EuMgSi (Pnma) / DFT-r2SCAN / bulk resistivity times mean free path along the axis where the product is largest 84.7 ×10⁻¹⁶ Ω m² / current spin polarisation P 100 %
La₂NTe (P4/nmm) / r2SCAN+rVV10 / bulk resistivity times mean free path along the axis where the product is largest 105 ×10⁻¹⁶ Ω m²
Y₂CoC (Immm) / r2SCAN+rVV10 / bulk resistivity times mean free path along the axis where the product is largest 102 ×10⁻¹⁶ Ω m²
La₆Zn₃Al (P2₁/m) / DFT-r2SCAN / bulk resistivity times mean free path along the axis where the product is largest 43.9 ×10⁻¹⁶ Ω m²
TiVZn2 (P4/mmm) / DFT-r2SCAN / bulk resistivity times mean free path along the axis where the product is largest 36.3 ×10⁻¹⁶ Ω m²
La₂Pt₄AgSb₃ (P4̄m2) / DFT-r2SCAN / bulk resistivity times mean free path along the axis where the product is largest 55.6 ×10⁻¹⁶ Ω m²
Mg₄Rh₂CuAu (R3̄m) / DFT-r2SCAN / bulk resistivity times mean free path along the axis where the product is largest 11.3 ×10⁻¹⁶ Ω m²
Sc2SeS (R-3m) / DFT-r2SCAN / bulk resistivity times mean free path along the axis where the product is largest 34.5 ×10⁻¹⁶ Ω m²
Y₂AuSn₂ (C2/m) / DFT-r2SCAN / bulk resistivity times mean free path along the axis where the product is largest 32.7 ×10⁻¹⁶ Ω m² / current spin polarisation P 7 %
Pd₃PtIn₄ (R3) / DFT-r2SCAN / bulk resistivity times mean free path along the axis where the product is largest 16.8 ×10⁻¹⁶ Ω m²
Hf6CoSi2 (P-62m) / DFT-r2SCAN / bulk resistivity times mean free path along the axis where the product is largest 27.3 ×10⁻¹⁶ Ω m²
ScZrPd₁₄ (P4/mmm) / DFT-r2SCAN / bulk resistivity times mean free path along the axis where the product is largest 14.9 ×10⁻¹⁶ Ω m²